DFT results

formula & space group & method & imaginary part of the interband dielectric function at 0.5 eV & imaginary part of the interband dielectric function at 0.75 eV & imaginary part of the interband dielectric function at 1 eV & imaginary part of the interband dielectric function at 1.25 eV & imaginary part of the interband dielectric function at 1.5 eV & imaginary part of the interband dielectric function at 2 eV \\
\hline
tetragonal SrRhPdSn2 & I-4m2, No. 119 & r2SCAN & 70 & 31 & 16 & 11 & 12 & 7.7 \\